First-principles data

r2SCAN meta-GGA run on Sr2Mg17 (space group R-3m) finished: reflectance (450 nm) = 83 %, reflectance (550 nm) = 83 %, reflectance (633 nm) = 82 %, reflectance (650 nm) = 81 %
PET-OMAD-S (machine-learned potential) run on VW2CN2 (space group No. 38) finished: lowest optical phonon at the zone centre (negative if imaginary) = 123.8 cm⁻¹
BLYP run on rutile ZnF2 finished: theoretical band gap = 3.52 eV; vs experimental value: band gap = 7.0 eV
HSE06 hybrid DFT run on Zn2(SeO4)(TeO3) (space group No. 4) finished: theoretical band gap = 5.27 eV
r²SCAN+rVV10 run on Nb(SeO3)F3 (space group No. 143) finished: density = 4.08 g/cm³, energy above competing phases = -1 meV/atom, cohesive energy = 4.90 eV/atom
r²SCAN+rVV10 run on ordered WTe0.5Se1.5 (space group No. 156) finished: bulk modulus = 50 GPa
r²SCAN+rVV10 run on C12H12N2O8U (space group No. 2) finished: nearest neighbours (H–O) = 0.97 Å, nearest neighbours (H–C) = 1.08 Å, nearest neighbours (C–O) = 1.27 Å, nearest neighbours (N–C) = 1.33 Å, nearest neighbours (C–C) = 1.38 Å, nearest neighbours (U–O) = 1.79 Å
HSE06 hybrid DFT run on a-Al42.86N14.29O42.86, holes trapped by the film itself, mean over sites (remark: this method failed its lab check in oxides; a learned potential made the glass) finished: transition level above valence band (+2/+1) = 1.09 eV, transition level below conduction band (+2/+1) = 3.48 eV, transition level above valence band (+1/0) = 0.97 eV, transition level below conduction band (+1/0) = 3.60 eV, transition level above valence band (+2/0) = 1.03 eV, transition level below conduction band (+2/0) = 3.54 eV
r²SCAN with HSE06 band edges run on YMgInS4 (space group Imma), Al on Mg's site, in the growth that favours it most (remark: further charges may be stable) finished: formation energy with Fermi level in mid gap = -0.50 eV
r2SCAN meta-GGA run on ZnPtF6 (space group No. 148), at 600 K finished: cubic forces at classical thermal displacements percent of harmonic = 24, four phonon percent of heat carrying phonons scattering = 17, tunnelling percent of conductivity = 13
r2SCAN meta-GGA run on ScPt3Ga2 (space group No. 194) finished: permittivity at 633 nm (ε1) = -0.20, permittivity at 633 nm (ε2) = 12
r2SCAN meta-GGA run on ordered Hf1.5Zr0.5Zn (space group No. 123) finished: resistivity times mean free path along worst axis = 42.6 ×10⁻¹⁶ Ω m²
DFT-LDA run on CaAlInO4 (space group No. 11) finished: energy of mixing from CaAl2O4 and CaIn2O4 in the P21/m structure = 28.56 meV/atom
r2SCAN meta-GGA run on Sr3CrN3 (space group No. 176) finished: electrons outside the atoms per formula unit = 0.32
M06-SX run on beta-SnSe, +3% biaxial strain in the (001) plane, other dimensions held finished: theoretical band gap = 0.96 eV; vs experimental value: unstrained SnSe (Pnma): band gap = 0.9 eV (indirect)
r²SCAN+rVV10 run on NiAlAsSe (space group No. 29) finished: volume = 20.4 Å³ per atom
r²SCAN+U run on Cu2NiO2 (space group No. 15) finished: energy above hull = 168 meV/atom, density = 5.77 g/cm³
r²SCAN+rVV10 run on Hg3(BO3)2 (space group No. 167), at 300 K finished: lattice thermal conductivity (a) = 2.4 W/(m K), lattice thermal conductivity (b) = 2.4 W/(m K), lattice thermal conductivity (c) = 1.4 W/(m K)
r²SCAN+U run on AgCu3Mn4O12 (space group No. 204) finished: nearest neighbours (Mn–O) = 1.90 Å, nearest neighbours (Cu–O) = 1.94 Å, nearest neighbours (Ag–O) = 2.58 Å
r2SCAN meta-GGA run on Mg3InTe4 (space group No. 166), point defect H_i finished: change of the cell's net moment with one H atom added = 0.00 μB
r2SCAN meta-GGA run on KNaNbF6 (space group No. 15) finished: site moments (Nb) = 0.48 μB
r²SCAN+rVV10 run on Ca12As5N2 (space group No. 12) finished: volume = 27.1 Å³ per atom
r2SCAN meta-GGA run on WAl5 (space group No. 182) finished: highest phonon energy = 52 meV
r²SCAN+rVV10 run on Tl3DyY2Se6 (space group No. 12) finished: formation energy = -1.61 eV per atom